Calculated properties

r²SCAN predicts that CuNi14Zn (Amm2) has a zz component of the Cu electric-field-gradient tensor in its principal axis system of 1.92 ×10²¹ V/m², a quadrupole asymmetry parameter for copper of 0.42, a magnitude of CQ(Cu) of 10.2 MHz, a highest ν_NQR(Cu) of 5.25 MHz, a zz component of the Zn electric-field-gradient tensor in its principal axis system of 1.10 ×10²¹ V/m² and a quadrupole asymmetry parameter for zinc of 0.32.
r2SCAN+U+rVV10 predicts that Cl12Cr3Cs4K (I4/mmm) has a conduction-band density-of-states effective mass of 0.62 m_e, an effective density of states for electrons at room temperature of 1.2e+19 per cm³, a splitting between the lowest CB and the next like-spin CB of 0.93 eV, an energy separation to the opposite-spin conduction band minimum of 2.32 eV, an effective mass (holes) of 0.47 m_e and a hole density-of-states effective mass of 0.63 m_e.
r²SCAN gives PtPd5 (P-6m2) an a-axis length of 2.738 angstrom, a unit-cell edge length c of 13.91 angstrom, a mass per unit volume of 13.38 g/cm3, an average nearest-neighbor distance of 2.738 angstrom and a minimum interatomic distance of 2.738 angstrom.
r2SCAN+rVV10 gives I8Li6Zn (Fm-3m) an E above hull of 24 meV/atom, an E_coh of 2.74 eV atom⁻¹, a mass per unit volume of 4.47 g/cm3 and a SOC-corrected formation energy of -1.188 eV atom⁻¹.